First-principles data

Compound	Space group	Theory	Result
InGaTe$_2$	No. 186	r2SCAN meta-GGA	cell volume V 276.4 Å³; number of formula units Z 2
ScSeTe	No. 2	DFT (PBEsol)	cell volume V 151.9 Å³; number of formula units Z 2
Ag6Al	I4/mmm	EAM (force field)	cell volume V 237.6 Å³; number of formula units Z 2; volume per atom 16.97 Å³
RbCuZrS$_3$	No. 63	vdW-DF2	cell volume V (Z = 4) 584.4 Å³
Ca$_2$MoAgO$_6$	No. 12	optB88-vdW	cell volume V 264.4 Å³; number of atoms in the cell 20
LuB$_2$C$_2$	No. 127	DFT (PBEsol)	cell volume V 95.08 Å³; number of atoms in the cell 10
ZrTiSnS$_6$	No. 8	r2SCAN+D3(BJ)	cell volume V 394.0 Å³; number of formula units Z 2; volume per atom 21.89 Å³
CaHgZn$_2$S$_4$	No. 121	r2SCAN meta-GGA	cell volume V 376.5 Å³; number of atoms in the cell 16
TaMnCo$_6$	No. 225	r2SCAN meta-GGA	cell volume V (32 atoms) 382.1 Å³
SrIrNiB$_2$	No. 119	r2SCAN meta-GGA	cell volume V (10 atoms) 149.2 Å³
La$_2$Sb	No. 139	r2SCAN+rVV10	cell volume V (12 atoms) 389.9 Å³
In$_3$AlAs$_4$	No. 47	DFT (PBEsol)	cell volume V 176.1 Å³; number of atoms in the cell 8
Ba2LaNbO6	C2/m	PET-OMAD-S (machine-learned potential)	cell volume V 321.6 Å³; number of formula units Z 2
MgAg$_5$P	No. 123	r2SCAN meta-GGA	cell volume V (7 atoms) 126.0 Å³; volume per atom 18.00 Å³
AuSbZr2O6	P4/mmm	SevenNet-0 (machine-learned potential)	cell volume V (10 atoms) 139.0 Å³
Ca$_3$PtN	No. 221	r2SCAN+rVV10	cell volume V 104.8 Å³; number of formula units Z 1